Computed values

Crystal, Space group, System, Theory, Computed band gap [eV]
AuBa, "Pnma, orthorhombic", -, hybrid DFT (HSE06), 0.00
Ce2RbBr8, "P-1, triclinic", -, hybrid DFT (HSE06), 0.31
Ca2I3Br, "P-3m1, trigonal", -, DFT (r2SCAN), 3.21
CaMgSn2O6, Amm2, 1 + 1 superlattice, DD-RSH-CAM, 5.47